Computed values

Formula	Space group	lab value	Theory	Remark	Formation energy [eV/atom]
Eu3Sn2Se2Te3	C2/m	-	PBEsol	-	-1.23
Pt3Ni4	C2/m	-	PBEsol	-	-0.07
RbY(NH2)4	C2/c	-	r2SCAN	-	-0.62
K2NaPmBr6	P21/c	-	r2SCAN+rVV10	-	-2.03
Cs3RbHg2Cl8	P-3m1	-	r2SCAN+rVV10	-	-1.66
TaWGe2Si2	C2/m	-	PET-MAD-S 1.6 (machine-learned potential)	-	-0.14
m-HfO2	-	formation enthalpy = -1144.7 kJ/mol, or -3.9547 eV/atom (monoclinic, 298 K)	r2SCAN+D3(BJ)	doubtful: it includes the strain energy of another functional's geometry	-3.84
UTa3O10	Fddd	-	r2SCAN+U	-	-3.29
Sn4TiSSe9	P3m1	-	rVV10	-	-0.46
Sr2HgOsO6	R3	-	r2SCAN	-	-1.81
Sn8O5(PO4)2	C2/m	-	r2SCAN	-	-1.71
Rb5Li6B11O22	C2	-	PBE0	-	-2.43